Calculated properties

When orthorhombic NaFeF3 (Cmcm, #63) is calculated with r2SCAN+U, the square root of the a-axis mean-square displacement of Na at 298 K is 0.112 Å, the rms vibrational amplitude of Na in the b direction at 298 K is 0.115 Å, the r.m.s. amplitude of thermal vibration of Na along the c-axis at T = 298 K is 0.154 Å, the square root of the a-axis mean-square displacement of Fe at 298 K is 0.086 Å, the rms vibrational amplitude of Fe in the b direction at 298 K is 0.094 Å and the r.m.s. amplitude of thermal vibration of Fe along the c-axis at T = 298 K is 0.094 Å.

When an osmium atom occupying a hafnium site (Os_Hf) in amorphous HfO2 is calculated with HSE06 hybrid DFT (remark: this method missed its lab check; a learned potential made the glass), the standard deviation of the site distribution of vertical levels for the -1 to -2 transition, referenced to the valence band top is 0.14 eV and the standard deviation of the site distribution of vertical levels for the -2 to -1 transition, referenced to the valence band top is 0.34 eV.

When triclinic MgNiW2O8 (P1, #1) (for T = 300 K) is calculated with r2SCAN+U, the cubic force at classical thermal amplitudes (% of harmonic) is 13, the 100 × τ_4ph⁻¹/τ_total⁻¹ for heat-carrying modes is 5 and the coherences' conductivity κC as a percentage of total lattice thermal conductivity is 5.

When orthorhombic CaCuZn (Pmma, #51) is calculated with r2SCAN meta-GGA, the interband ε2 at 0.5 eV is 46, the interband ε2 at 0.75 eV is 32, the interband ε2 at 1 eV is 19, the interband ε2 at 1.25 eV is 17, the interband ε2 at 1.5 eV is 13 and the interband ε2 at 2 eV is 5.4.